Simulation summary

Cr₆AlGaN₂ (space group #225) by DFT (PBEsol) (remark: without LO-TO splitting) → highest zone-center phonon 744 cm-1
LiRh₂Al (space group #225) by DFT (PBEsol) (remark: without LO-TO splitting) → highest zone-center phonon 466 cm-1
LiAlSi2O6·H2O (space group P1) by r2SCAN meta-GGA (remark: without LO-TO splitting) → highest zone-center phonon 3757 cm-1
RbNaZnO2 (space group C2/c) by r2SCAN meta-GGA (remark: without LO-TO splitting) → highest zone-center phonon 530 cm-1